LiFeMo2O8 in P-1 was studied in r2SCAN+U, where its E above hull equals 0.0 meV per atom and its calculated density equals 3.97 g/cc.